DFT results

Compound & Space group & Case & Theory & Result \\
\hline
Ba2Sr8Mg & P4/mmm & neutral Ba vacancy, 33-atom cell & HSE06 & DOS within ~0.4 eV of EF 1.214 states/eV per atom \\
KLuMnS3 & #63 & - & r2SCAN & distance between the nearest manganese and sulfur atoms 2.34 angstrom; distance between the nearest lutetium and sulfur atoms 2.70 angstrom; distance between the nearest potassium and sulfur atoms 3.25 angstrom \\